{"compound": "3R-silver gallium oxide (AgGaO2)", "method": "r2SCAN, harmonic, at constant volume", "harmonic heat capacity at 298 K by r2SCAN [J/(mol K)]": 79.2}